First-principles data

* tetragonal Ca5Sn3O (I4/mcm): r²SCAN energy above hull 85 meV/atom, cohesive energy 3.81 eV/atom, states at Fermi level 0.44 per eV per atom, unenhanced Sommerfeld coefficient 9.36 mJ/(mol K²), density 3.76 g/cm³, formation energy with spin-orbit coupling -1.255 eV/atom